Computed values

Formula  Symmetry  Functional  Result
Na5LiNi2C2O14P2  No. 6  r2SCAN+U  electron density of states mass 24 m_e; effective density of conduction states at 300 K 2.9e+21 per cm³; distance to the next conduction band of its spin 0.33 eV; hole mass 35 m_e; hole density of states mass 15 m_e; effective density of valence states at 300 K 1.5e+21 per cm³
ruthenium molybdenum telluride (RuMo2Te4)  No. 2  r2SCAN+rVV10  electron density of states mass 1.2 m_e; effective density of conduction states at 300 K 3.2e+19 per cm³; distance to the next conduction band 0.33 eV; hole mass 0.42 m_e; hole density of states mass 0.57 m_e; effective density of valence states at 300 K 1.1e+19 per cm³
PaCrSi2O8  No. 119  r2SCAN+U  electron density of states mass 9.4 m_e; effective density of conduction states at 300 K 7.2e+20 per cm³; distance to the next conduction band of its spin 0.38 eV; hole mass 3.3 m_e; hole density of states mass 6.1 m_e; effective density of valence states at 300 K 3.8e+20 per cm³
sodium lithium niobium telluride (NaLiNb2Te4)  No. 164  DFT-r2SCAN  electron density of states mass 2.0 m_e; effective density of conduction states at 300 K 6.9e+19 per cm³; distance to the next conduction band 0.42 eV; hole mass 0.84 m_e; hole density of states mass 0.84 m_e; effective density of valence states at 300 K 1.9e+19 per cm³
cesium rubidium cadmium hydride (Cs2RbCdH5)  No. 140  DFT-r2SCAN  electron density of states mass 0.51 m_e; effective density of conduction states at 300 K 9.1e+18 per cm³; distance to the next conduction band 0.24 eV; hole mass 1.0 m_e; hole density of states mass 1.0 m_e; effective density of valence states at 300 K 2.6e+19 per cm³
C18H20N6O6  P-1  r2SCAN+rVV10  electron density of states mass 5.1 m_e; effective density of conduction states at 300 K 2.9e+20 per cm³; distance to the next conduction band 0.16 eV; hole mass 8.3 m_e; hole density of states mass 7.4 m_e; effective density of valence states at 300 K 5e+20 per cm³
CaCuScSe3  P21/m  DFT-r2SCAN  electron density of states mass 0.98 m_e; effective density of conduction states at 300 K 2.4e+19 per cm³; distance to the next conduction band 0.35 eV; hole mass 0.91 m_e; hole density of states mass 2.0 m_e; effective density of valence states at 300 K 7e+19 per cm³
LaAl3B4O12  No. 155  DFT-r2SCAN  electron density of states mass 9.0 m_e; effective density of conduction states at 300 K 6.8e+20 per cm³; distance to the next conduction band 0.08 eV; hole mass 2.1 m_e; hole density of states mass 2.0 m_e; effective density of valence states at 300 K 7e+19 per cm³
ZnSb2  P21/c  r2SCAN+rVV10  electron density of states mass 0.23 m_e; effective density of conduction states at 300 K 2.7e+18 per cm³; distance to the next conduction band 0.00 eV; hole mass 0.24 m_e; hole density of states mass 0.80 m_e; effective density of valence states at 300 K 1.8e+19 per cm³
TiZrCa2Ge2O10  No. 2  DFT-r2SCAN  electron density of states mass 5.3 m_e; effective density of conduction states at 300 K 3.1e+20 per cm³; distance to the next conduction band 0.27 eV; hole mass 2.9 m_e; hole density of states mass 4.6 m_e; effective density of valence states at 300 K 2.5e+20 per cm³
Sr3AcV2O8  C2  r2SCAN+U  electron density of states mass 3.1 m_e; effective density of conduction states at 300 K 1.4e+20 per cm³; distance to the next conduction band of its spin 0.02 eV; hole mass 2.4 m_e; hole density of states mass 3.2 m_e; effective density of valence states at 300 K 1.4e+20 per cm³
lithium thallium nickel oxide (Li3Tl2NiO6)  No. 12  r2SCAN+U  electron density of states mass 3.9 m_e; effective density of conduction states at 300 K 1.9e+20 per cm³; distance to the next conduction band of its spin 1.12 eV; hole mass 2.4 m_e; hole density of states mass 3.9 m_e; effective density of valence states at 300 K 1.9e+20 per cm³